First-principles data

BaSnP2O8 (C2/m) was studied in vdW-DF-C09, where its unit cell volume (24 atoms) equals 327.7 Å³. tetragonal HfSc2BaO6 (P4/mmm) was studied in CHGNet 0.3.0 (machine-learned potential), where its unit cell volume (Z = 1) equals 130.0 Å³. Ba3TaN3 (Cmcm) was studied in r²SCAN, where its unit cell volume equals 653.1 Å³, its number of atoms in the cell equals 28 and its volume per atom equals 23.33 Å³. Within vdW-DF, orthorhombic RuC2 (Pmmn) (remark: doubtful: it relaxed to a cell whose proportions differ from the given one's by over 8%) is found to have a unit cell volume (Z = 2) of 61.57 Å³. orthorhombic Sn2VTaSb2 (F222) was studied in r²SCAN, where its unit cell volume (24 atoms) equals 511.4 Å³ and its volume per atom equals 21.31 Å³. Cu(HSO4)2 (P-1) was studied in r²SCAN+U+rVV10, where its unit cell volume (13 atoms) equals 138.1 Å³ and its volume per atom equals 10.62 Å³. Within GGA-PBEsol, trigonal Cd3HgS2Se2 (P3m1) is found to have a unit cell volume of 213.3 Å³ and a number of formula units Z of 1. Within GGA-PBEsol, monoclinic SnAl2ZnN4 (Pm) is found to have a unit cell volume of 95.35 Å³ and a number of formula units Z of 1. Within r²SCAN, monoclinic In5Pt2Nb4 (P2/m) is found to have a unit cell volume (Z = 1) of 210.2 Å³ and a volume per atom of 19.11 Å³. Within LDA, GeBiSb3S7 (P3m1) is found to have a unit cell volume (Z = 1) of 267.8 Å³. cubic AlIrLi2 (F-43m) was studied in GGA-PBE, where its unit cell volume equals 213.9 Å³ and its number of formula units Z equals 4. tetragonal IrTi2Si3 (P4/mmm) was studied in rev-vdW-DF2, where its unit cell volume (Z = 1) equals 84.77 Å³. tetragonal TiCeGeH (P4/nmm) was studied in GGA-PBE, where its unit cell volume (Z = 2) equals 135.1 Å³. orthorhombic Pb3BaS4 (Cmmm) was studied in r²SCAN, where its unit cell volume equals 451.5 Å³ and its number of formula units Z equals 2. Within GGA-PBE, GaAlP2 (P3m1) is found to have a unit cell volume of 84.47 Å³ and a number of atoms in the cell of 4. Within r²SCAN+rVV10, Co2AlGe2 (P-3m1) is found to have a unit cell volume of 130.4 Å³ and a number of atoms in the cell of 10.